Simulation summary

Task: estimate the PBEsol+DMFT result for intermetallic TiCoNi2 [P4/mmm] ((001) in-plane biaxial strain of +1%).
Answer: electronic heat capacity coefficient γ 19.828 mJ/(mol K²)

Q: What does r2SCAN meta-GGA give for La3Rh2PdSn3 [P-62m]?
A: The energy above hull is 20 meV/atom, the cohesive energy is 5.01 eV/atom, the states at Fermi level is 0.49 per eV per atom, the unenhanced Sommerfeld coefficient is 10.44 mJ/(mol K²), the density is 8.60 g/cm³ and the formation energy with spin-orbit coupling is -0.943 eV/atom.

Q: What does PBEsol+DMFT give for intermetallic WRuAl2 [Ama2] (fixed WRuIr2 cell)?
A: The electronic heat capacity coefficient γ is 6.988 mJ/(mol K²).

Task: estimate the PBEsol+DMFT result for the (10-10) surface plane of intermetallic CaIr2RhAl4 [R-3m] (3.6 Å thick film).
Answer: electronic heat capacity coefficient γ 9.472 mJ/(mol K²)